Calculated properties

At the DFT (r2SCAN) level, hexagonal SrBi [No. 194] shows a lowest plasma energy ħω_p over all polarisations of 1.20 eV, a total solar absorptance of a smooth, flat surface of 57 %, a Q$_{LSP}$ (−ε′/ε″) at 555 nm of 0.00, a R(555 nm) of 38 % and a reflectance contrast between polarisations at 555 nm of 29 points.
According to DFT-PBEsol, SrIn5Sn2 [I4/mmm] (wavelength: 532, thickness: 10) has a lowest plasma energy ħω_p over all polarisations of 6.20 eV, a R(532 nm) of 84 %, a Q$_{LSP}$ (−ε′/ε″) at 532 nm of 1.96, a CIE 1976 lightness (L*) of 93, a red–green coordinate a* of 0.00 and a yellowness (b*) of 1.